With HSE12s, we obtain for TiMo5 in P-3m1, #164 a computed band gap of 0.00 eV.
Calculations on AgAuSn2 in P4/mmm, #123 (on the lattice of AgInSn2) with WC yield a density of states within about 0.2 eV of the Fermi level of 0.467 states/eV per atom.
Calculations on La on Sr's site in SrWO4 in P4/nbm (in the growth that favours it most) with r2SCAN with HSE06 band edges (remark: further charges may be stable) yield a formation energy with Fermi level at valence band top (charge +1) of -3.63 eV and a formation energy with Fermi level at valence band top (charge 0) of 0.61 eV.
With DFT-r2SCAN, we obtain for Dy9Sb5O5 in P4/n, #85 an interband ε2 (3 eV) of 9.4 and an interband ε2 (5 eV) of 8.8.
With DFT-r2SCAN, we obtain for ZnMoN2 in P63mc, #186 a volume of 10.5 Å³/atom.
With r2SCAN+U+rVV10, we obtain for Cs2CuVCl6 in P-3m1, #164 a net magnetic moment of 0.20 μB/atom.
With r2SCAN+rVV10, we obtain for Cs3Ag2I7 in I4/mmm, #139 a states at Fermi level with spin-orbit coupling of 0.26 per eV per atom.
Calculations on Np2O(PO4)2 in Cmce, #64 with DFT-r2SCAN yield a site moments (Np) of 2.48 μB.
With DFT-HSE06, we obtain for a (100)-oriented surface of SrAu5Zn in I-4m2, #119 (10.7 Å film) (remark: doubtful: it includes the strain energy of another functional's geometry) a surface energy of 0.85 J/m2.
Calculations on KGdTe4 in P4/nbm with r2SCAN+rVV10 yield a quadrupole coupling size (Gd) of 101 MHz, a highest NQR line (Gd) of 50.6 MHz, a field gradient Vzz (Te) of 71.8 ×10²¹ V/m² and a field gradient's asymmetry (Te) of 0.20.
With DFT-r2SCAN, we obtain for CaYCu4 in Imm2, #44 a field gradient Vzz (Ca) of -0.73 ×10²¹ V/m², a field gradient's asymmetry (Ca) of 0.21, a quadrupole coupling size (Ca) of 0.717 MHz, a highest NQR line (Ca) of 0.153 MHz, a field gradient Vzz (Y) of -1.75 ×10²¹ V/m² and a field gradient's asymmetry (Y) of 0.87.
With r2SCAN+rVV10 shifted to the HSE06 gap, we obtain for C6H10Cl2N2 in C2/c, #15 a refractive index at long wavelengths of 1.73, an electronic permittivity of 3.01, a refractive index at 589 nm of 1.77, a birefringence at long wavelengths of 0.210, a birefringence at 589 nm of 0.232 and a Abbe number of 31.
Calculations on Ti5WZn2 in I4/mmm, #139 with DFT-r2SCAN yield a bulk modulus of 129 GPa.
With r2SCAN+U, we obtain for AgBiNiF6 in P-31c, #163 a field gradient Vzz (Ni) of 0.38 ×10²¹ V/m², a field gradient's asymmetry (Ni) of 0.00, a quadrupole coupling size (Ni) of 1.50 MHz, a highest NQR line (Ni) of 0.750 MHz, a field gradient Vzz (F) of -6.43 ×10²¹ V/m² and a field gradient's asymmetry (F) of 0.41.
Calculations on HP-cesium pentaborate with DFT-r2SCAN yield a shear modulus of 39.3 GPa, a Young's modulus of 93.7 GPa, a Poisson ratio of 0.19, a density of 3.27 g/cm³, a hydrostatic bulk modulus of 33.8 GPa and a universal anisotropy index of 3.8.
With DFT-r2SCAN, we obtain for Ba2InGa in Amm2 a states at the Fermi level of 0.81 per eV per atom.